Within HSE06+SOC, mobile electrons in AgZn₃InS₅ [P1, No. 1] is found to have a S at carrier concentration 1e+18 cm⁻³ and T = 900 K of -435 μV K⁻¹, a S at carrier concentration 1e+19 cm⁻³ and T = 900 K of -243 μV K⁻¹ and a S at carrier concentration 1e+20 cm⁻³ and T = 900 K of -90 μV K⁻¹. In₇Sn₂ [P3̄1m, No. 162] was studied in HSE12s, where its lowest optical-branch frequency at the BZ center (negative for an imaginary mode) equals 31.72 1/cm. In₂AlCrO₆ [R3, No. 146] was studied in r2SCAN+U and HSE06, where its largest squared electromechanical coupling factor for thickness-shear vibration equals 4.9 %, its thin-film piezo coefficient e31f (max.) equals 0.63 C m⁻² and its maximum piezoelectric energy-harvesting figure of merit (FOM) equals 3.5 GPa. Within r2SCAN, Ba₃YSb₂O₉ [P3̄m1, No. 164] is found to have a reflectance at 450 nm of 11 %, a reflectance at 550 nm of 10 %, a reflectance at 633 nm of 12 % and a reflectance at 650 nm of 12 %. Within HSEsol, rocksalt neodymium nitride is found to have an E_f of -1.53 eV atom⁻¹. Measurements on NdN (Fm-3m) find a formation enthalpy of -327 kJ/mol (rock salt). Mobile electrons in alpha-potassium tetrabromozincate was studied in r2SCAN+SOC, where its S at carrier concentration 1e+18 cm⁻³ and T = 900 K equals -521 μV K⁻¹, its S at carrier concentration 1e+19 cm⁻³ and T = 900 K equals -324 μV K⁻¹ and its S at carrier concentration 1e+20 cm⁻³ and T = 900 K equals -146 μV K⁻¹. Within r2SCAN+rVV10, the cubic TaC(100)/cubic Cs₂TeBr₆(100) interface (remark: this method failed a lab check: work of separation) is found to have a work of separation of 0.27 J/m2. MgPtAs [F-43m] was studied in r2SCAN, where its average partial charge on magnesium by Bader partitioning equals 1.63 e, its average partial charge on platinum by Bader partitioning equals -1.39 e and its average partial charge on arsenic by Bader partitioning equals -0.24 e.